DFT results

Within MACE-MPA-0 (machine-learned potential), PdNiSi2 [Pmc21] is found to have a volume of the conventional unit cell (8 atoms) of 107.1 Å³.